{"compound": "hexagonal Y₄C₂TeSe", "space_group": "P-6m2", "method": "r2SCAN", "⟨q_Bader⟩(Y) [e]": 1.83, "⟨q_Bader⟩(C) [e]": -2.31, "⟨q_Bader⟩(Te) [e]": -1.30, "⟨q_Bader⟩(Se) [e]": -1.42}
{"compound": "Sr3ZnPtO6", "space_group": "R-3c", "system": "(01-12) surface", "method": "r²SCAN+rVV10", "specific surface energy [J/m²]": 1.41}
{"compound": "hexagonal Ga₂ZnMgTi₂", "space_group": "P-6m2", "system": "periodic 1/1 multilayer", "method": "PBEsol", "atomic volume [Å³ per atom]": 15.7}
{"compound": "tetragonal AgLa₅Se₈", "space_group": "I-4", "system": "hole-type charge carriers", "method": "HSE06 with spin–orbit coupling", "Seebeck coefficient at 600 K and a carrier concentration of 1e+18 cm⁻³ [μV/K]": 700, "Seebeck coefficient at 600 K and a carrier concentration of 1e+19 cm⁻³ [μV/K]": 502, "Seebeck coefficient at 600 K and a carrier concentration of 1e+20 cm⁻³ [μV/K]": 304, "Seebeck coefficient at 600 K and a carrier concentration of 1e+21 cm⁻³ [μV/K]": 110}
{"compound": "tetragonal Rb₂PdCl₄ (rubidium tetrachloropalladate(II))", "space_group": "P4/mmm", "method": "PBEsol", "remark": "without LO-TO splitting", "highest phonon wavenumber at q = 0 (without LO–TO splitting) [1/cm]": 330}
{"compound": "orthorhombic K₂Se (dipotassium selenide)", "space_group": "Pnma", "method": "PBEsol", "lowest zone-center optical phonon frequency (negative if imaginary) [1/cm]": 33.89, "mean high-frequency relative permittivity": 3.795, "long-wavelength index of refraction (isotropic average)": 1.948}
{"compound": "monoclinic InCaF₅", "space_group": "C2/c", "method": "r2SCAN", "rms displacement of Ca along the a axis at 298 K [Å]": 0.090, "b-axis RMS displacement of Ca at 298 K [Å]": 0.095, "r.m.s. amplitude of thermal vibration of Ca along the c-axis at T = 298 K [Å]": 0.108, "rms displacement of In along the a axis at 298 K [Å]": 0.083, "b-axis RMS displacement of In at 298 K [Å]": 0.089, "r.m.s. amplitude of thermal vibration of In along the c-axis at T = 298 K [Å]": 0.084}
{"compound": "orthorhombic VSe₅", "space_group": "Cmcm", "system": "ferromagnetic configuration", "method": "rev-vdW-DF2", "formation energy from the elements [eV atom⁻¹]": -0.33}
{"compound": "orthorhombic NbGe", "space_group": "Pnma", "system": "(210) surface", "method": "r2SCAN", "remark": "on (210), next to Nb", "r2SCAN H₂* dissociation barrier [eV]": 0.56, "dissociative adsorption barrier of gas-phase H₂ (r2SCAN) [eV]": 0.267, "EFS(H₂ dissociation, adjacent fragments, r²SCAN) [eV]": 0.16, "r²SCAN transition state energy for dissociative chemisorption of H₂ [eV]": 0.27}
{"compound": "monoclinic Al₇InN₈", "space_group": "Cm", "system": "n-type carriers", "method": "r²SCAN with spin–orbit coupling", "peak τ-scaled power factor σS²/τ at room temperature [×10¹⁰ W/(m K² s)]": 2.2, "peak τ-scaled power factor σS²/τ at 600 K [×10¹⁰ W/(m K² s)]": 6.1, "peak τ-scaled power factor σS²/τ at 900 K [×10¹⁰ W/(m K² s)]": 11}
{"compound": "Sc2IrCu", "space_group": "Fm-3m", "system": "+1.6% biaxial strain in the (110) plane", "method": "r2SCAN", "density [g cm⁻³]": 8.444, "average nearest-neighbor distance [Å]": 2.775, "minimum distance from Sc to its nearest neighbors [Å]": 2.773, "distance from scandium to the furthest atom in its first coordination sphere [Å]": 2.838, "(110) out-of-plane strain [%]": -1.534}
{"compound": "tetragonal PdMo₂V₃", "space_group": "P4/mmm", "method": "r2SCAN", "plasma frequency [eV]": 3.41, "rms Fermi velocity ⟨v_F²⟩^(1/2) [×10⁵ m/s]": 3.03, "resistivity–mean free path product (ρλ) [×10⁻¹⁶ Ω m²]": 14.8, "minimum plasma energy ħω_p [eV]": 2.42, "ωp,max [eV]": 3.82, "best-axis ρλ [×10⁻¹⁶ Ω m²]": 11.6}
{"compound": "half-Heusler SnPdHf", "method": "B3LYP", "formation energy from the elements [eV atom⁻¹]": -0.80}
{"compound": "trigonal InGeS₃", "space_group": "P-31m", "system": "N(S)", "method": "r²SCAN+rVV10 with HSE06 band edges", "transition level ε(+1/0) measured from the VBM [eV]": 0.67, "transition level ε(+1/0) measured down from the CBM [eV]": 1.24, "transition level ε(0/-1) measured from the VBM [eV]": 0.96, "transition level ε(0/-1) measured down from the CBM [eV]": 0.95}
{"compound": "monoclinic In₄Ni₂Mg₃", "space_group": "C2/m", "method": "r2SCAN", "shear modulus [GPa]": 20.3, "modulus of elasticity [GPa]": 54.0, "ν": 0.33, "density [g cm⁻³]": 5.99, "B [GPa]": 45.9, "universal anisotropy": 3.4}
{"compound": "tetragonal Zn₈Cu₄Y", "space_group": "I4/mmm", "method": "r2SCAN", "elastic modulus c11 [GPa]": 207, "elastic modulus c12 [GPa]": 49.6, "elastic modulus c13 [GPa]": 78.5, "elastic modulus c33 [GPa]": 169, "elastic modulus c44 [GPa]": 31.5, "elastic modulus c66 [GPa]": 29.2}